{"compound": "tetragonal hafnium dioxide", "method": "PET-OMat-S (machine-learned potential)", "cell volume [Å³]": 67.49, "number of formula units Z": 2}